First-principles data

[r²SCAN] Y2CuIn3 (Cm): V_zz(Cu) = 1.10 ×10²¹ V/m², asymmetry parameter η of the Cu EFG tensor = 0.46, unsigned quadrupole coupling constant (QCC) of Cu = 5.83 MHz, highest Cu NQR frequency = 3.02 MHz
[r²SCAN] tetragonal Au5Ca8Pd (I-4, No. 82): V_zz(Pd) = -5.18 ×10²¹ V/m², asymmetry parameter η of the Pd EFG tensor = 0.00, unsigned quadrupole coupling constant (QCC) of Pd = 82.7 MHz, highest Pd NQR frequency = 24.8 MHz
[r²SCAN] Ti6SnN (R-3m): shear elastic modulus = 79.6 GPa, E-modulus = 201 GPa, Poisson ratio = 0.26, density = 5.42 g/cm3, inverse volume compressibility = 141 GPa, A^U = 0.05
[r²SCAN] triclinic GaIn3Mg (P-1, No. 2): average Bader volume per Mg atom = 8.0 Å^3, average Bader volume per In atom = 28.1 Å^3, average Bader volume per Ga atom = 24.7 Å^3
[r²SCAN+rVV10 with HSE06 band edges] InN (11-20) [P6_3mc]/GaAs (110) [F-43m] (remark: this method missed its lab check): valence band offset (InN relative to GaAs) = -0.90 eV, conduction band offset (InN relative to GaAs) = -1.52 eV [expt.: the interface of InN with GaAs: valence band offset 0.94 eV (in size, (111) face, InN on GaAs(111), type II, photoemission), conduction band offset 1.66 eV (in size, (111) face, InN on GaAs(111), type II, photoemission)]
[r²SCAN] Cu5Ga (P-62m): shear elastic modulus = 50.4 GPa, E-modulus = 136 GPa, Poisson ratio = 0.35, density = 9.03 g/cm3, inverse volume compressibility = 155 GPa, A^U = 0.44
[r²SCAN] hexagonal Al3AuIrNiZr3 (P-6, No. 174): unscreened Drude ħω_p = 3.03 eV, lowest of the three principal unscreened plasma energies = 0.71 eV, lowest plasmon frequency = 16.24 eV, absorptance averaged over the solar spectrum in the opaque limit = 43 %, luminous transmittance of a 10 nm thick film = 19 %, bandwidth of hyperbolic dispersion = 0.25 eV
[r²SCAN] trigonal Br2Ca6IN3 (P-3m1, No. 164): hole effective mass in the ab plane = 3.4 m_0, c-axis hole mass m_h,c = 46 m_0
[r²SCAN] hexagonal AsO4Tl3 (P6_3, No. 173): conduction-band effective mass = 0.41 m_0
[r²SCAN] Tb2ReB6 (Pbam): CIE 1976 lightness = 71, colour parameter a* = -1, CIELAB b* = 0.00, chroma in the CIE L*a*b* colour space = 1
[r²SCAN+rVV10] triclinic C13H15NO4 (P-1, No. 2): V_zz(N) = 10.3 ×10²¹ V/m², asymmetry parameter η of the N EFG tensor = 0.78, unsigned quadrupole coupling constant (QCC) of N = 5.11 MHz, highest N NQR frequency = 4.83 MHz
[r²SCAN] trigonal MgO6SiTe (P-31c, No. 163): slope of E_g versus pressure = 35.7 meV/GPa, calculated slope of E_g versus the natural logarithm of volume = -4.86 eV, calculated dE_g^dir/d ln V = -4.81 eV, inverse volume compressibility = 136 GPa
[r²SCAN+rVV10] triclinic C24H20N2O12 (P-1, No. 2): effective mass of electrons at an angle of 2° to the crystallographic b axis = 1.1 m_0, effective mass of electrons at an angle of 30° to [101] = 15 m_0, effective mass of electrons at an angle of 16° to [10−1] = 21 m_0
[MS-PBEl] rhombohedral B2MnO6Si (R-3, No. 148): maximum local spin moment = 4.606 Bohr magnetons
[GGA-PBEsol] trigonal AgCs3MoO8W (P3m1, No. 156) (remark: without LO-TO splitting): highest phonon wavenumber at q = 0 (without LO–TO splitting) = 919 cm-1
[r²SCAN] petzite Ag3AuTe2: magnetic moment = 0.00 μB per atom
[r²SCAN+SOC] Mg2InSbN4 (Pmn21): 900 K intrinsic carrier concentration = 4.9e+15 per cm³
[r²SCAN] orthorhombic NiPdRuTa (Pmmm, No. 47): magnetic moment = 0.15 μB per atom
[HSE] rhombohedral Co2ILiO6 (R3, No. 146) (remark: doubtful: it includes the strain energy of another functional's geometry): E_f = -0.97 eV per atom
[r²SCAN shifted to the HSE06 gap] GdY(PO4)2 (I-4m2): long-wavelength index of refraction = 1.69, ε_inf = 2.86, refractive index at 589 nm = 1.70, optical anisotropy Δn in the long-wavelength limit = 0.067, birefringence (λ = 589 nm) = 0.069, reciprocal dispersive power = 89
[r²SCAN+D3(BJ)-ATM] cubic AlAuPtSc (F-43m, No. 216): atomic volume = 16.6 Å³/atom
[r²SCAN+rVV10 with HSE06 band edges] orthorhombic ordered Hg0.5Cd0.5S (Pna2_1, No. 33), S_{Cd} center (remark: further charges may be stable): number of singly occupied orbitals in the +2 charge state = 0.00, number of singly occupied orbitals in the +1 charge state = 1, number of singly occupied orbitals in the 0 charge state = 0.00
[r²SCAN+U] Li2FeScO4 (Imma): average Bader charge of Li = 0.91 e, average Bader charge of Fe = 1.86 e, average Bader charge of Sc = 2.04 e, average Bader charge of O = -1.43 e
[PBE+D3] cubic Cs2F6KMn: E_f = -2.77 eV per atom
[r²SCAN] hexagonal AuGaSr (P6_3/mmc, No. 194): real part of the dielectric constant at a wavelength of 633 nm = -9.9, imaginary permittivity ε″ at 633 nm = 12
[DFT-LDA] tetragonal AlIn3Ta6Zn2 (I4mm, No. 107): electronic density of states near the Fermi level (within about 0.4 eV) = 0.436 states/eV per atom
[r²SCAN] W7Al3 metallic glass (remark: a learned potential made the glass; some cells are partly ordered): Kubo-Greenwood dc resistivity at T = 300 K = 190 micro-ohm cm
[r²SCAN] monoclinic As5SbSc6 (C2/m, No. 12): shear elastic modulus = 56.0 GPa, E-modulus = 138 GPa, Poisson ratio = 0.24, density = 4.98 g/cm3, inverse volume compressibility = 87.3 GPa, A^U = 0.45
[HSE] NbW (Fd-3m), -3% uniaxial strain along [001]: frequency of the lowest Γ-point optical mode (negative values denote imaginary frequencies) = 174.4 cm-1
[DFT-LDA] monoclinic As2BiScSe4Te2 (Cm, No. 8): conduction-band effective mass = 0.22 m_0
[r²SCAN+U with the gap of HSE06, with independent particles] orthorhombic FeGaMnO4 (Imma, No. 74): thin-film extinction coefficient (k) at λ = 193 nm = 0.59, optical constant n of the film at a wavelength of 193 nm = 2.30
[HSE06+SOC] tetragonal AlBiNi2Zr2 (I-42d, No. 122), conduction-band electrons: thermoelectric power (TEP) at 600 K with doping of 1e+18 per cubic centimetre = -571 uV/K, thermoelectric power (TEP) at 600 K with doping of 1e+19 per cubic centimetre = -411 uV/K, thermoelectric power (TEP) at 600 K with doping of 1e+20 per cubic centimetre = -226 uV/K, thermoelectric power (TEP) at 600 K with doping of 1e+21 per cubic centimetre = -77 uV/K